DFT results

We ran r²SCAN+rVV10 on HfGeTe in P4/nmm, tetragonal and found that its weighted surface energy γ̄ (Wulff shape) is 0.61 J/m2, its Wulff area fraction of the main facet family is 64 %, its flatness of the equilibrium crystal habit is 3.86, its crystal elongation from the Wulff construction is 1, its sphericity of the Wulff shape is 0.69 and its formation energy E_f of 5 nm NPs is -0.630 eV per atom.